compound, symmetry, theory, result
SrTiO3, P4mm, PBEsol, cell volume V 59.73 Å³; number of formula units Z 1; volume per atom 11.95 Å³
pyrite-type manganese diselenide, Pa-3, r2SCAN+rVV10, cell volume V (12 atoms) 258.0 Å³; volume per atom 21.50 Å³
Mg (elemental magnesium), R-3m, PBE, unit cell volume (hexagonal axes) 206.3 Å³; number of atoms in the cell 9
AlB2-type thorium disilicide, -, r²SCAN, volume of the unit cell 61.26 Å³; number of formula units Z 1
tetragonal tungsten bronze Nb5Sr3O15, -, r²SCAN, unit cell volume 613.2 Å³; number of atoms in the cell 46
RhRu, R-3m, PBEsol, "unit-cell volume (hexagonal axes, 6 atoms) 80.44 Å³"
PtIr4OsTa3Y3Sb6, P-62m, r²SCAN, cell volume V 363.1 Å³; number of atoms in the cell 18; volume per atom 20.17 Å³
chalcopyrite copper indium selenide, -, PBEsol, volume of the unit cell 385.8 Å³; number of atoms in the cell 16